DFT results

RbEuS2O8 (C2/c, no. 15) | r²SCAN | unit cell volume: 679.7 Å³ | number of atoms in the cell: 48
SnV2C MAX phase (P6_3/mmc, no. 194) | r²SCAN | unit cell volume: 108.5 Å³ | number of atoms in the cell: 8
AgGdGe (P-62m, no. 189) | BLYP | unit cell volume: 205.7 Å³ | number of formula units Z: 3
Cu4ScP2 (R-3m, no. 166) | r2SCAN+rVV10 | unit cell volume (hexagonal axes, Z = 3): 278.2 Å³
Ga2V6C (I4/mmm, no. 139) | SevenNet-l3i5 (machine-learned potential) (remark: doubtful: it relaxed to a cell whose proportions differ from the given one's by over 8%) | unit cell volume (Z = 2): 234.5 Å³
NbTa2K3O9 (Cmmm, no. 65) | r²SCAN | unit cell volume (Z = 2): 381.8 Å³
Cu3Ti2Ta2 (P3m1, no. 156) | GGA-PBEsol | unit cell volume: 100.8 Å³ | number of formula units Z: 1 | volume per atom: 14.40 Å³
NaH2I (P21/m) | HSE06+D3 | unit cell volume: 189.3 Å³ | number of formula units Z: 2
Al2PdY (Cmcm, no. 63) | r²SCAN | unit cell volume: 304.3 Å³ | number of formula units Z: 4
InAsS2 (R-3m) | OFR2 | unit cell volume (hexagonal axes): 276.4 Å³ | number of formula units Z: 3
PdSe2 (Pa-3) | GGA-PBEsol | unit cell volume: 232.7 Å³ | number of formula units Z: 4
Fe3MnB4 (Pm, no. 6) | GGA-PBE | unit cell volume: 64.47 Å³ | number of formula units Z: 1
Sc2AsS (R-3m) | GGA-PBEsol | unit cell volume (hexagonal axes): 221.2 Å³ | number of atoms in the cell: 12 | volume per atom: 18.44 Å³
GeTa2Te4 (Cmce, no. 64) | r²SCAN | unit cell volume (28 atoms): 791.8 Å³
Ti2MoPt (P4/mmm) | GGA-PBEsol | unit cell volume (Z = 1): 60.94 Å³ | volume per atom: 15.23 Å³
SnZnO2 (P4/nmm, no. 129) | GGA-PBEsol | unit cell volume (Z = 2): 132.1 Å³